Computed values

Crystal	Space group	Method	C45 [GPa]	C46 [GPa]	C56 [GPa]
triclinic SrY₂Si₃O₁₀	P1̄, No. 2	DFT-r2SCAN	4.9	-9.7	-1.4